Simulation summary

MS2 gives VMn (Pm-3m) a unit cell volume (Z = 1) of 23.27 Å³. PBE+U gives Fe1 O2 Rb1 (Pna2₁, #33) a cell volume (16 atoms) of 288.8 Å³. GFN1-xTB (tight binding) predicts that Al4SbAs3 (Amm2) has a volume of the conventional unit cell of 361.6 Å³ and a number of atoms in the cell of 16. r2SCAN+D3(BJ) gives Bi2 Br2 S1 Te1 (P3m1, #156) a unit cell volume of 195.3 Å³ and a number of atoms in the cell of 6.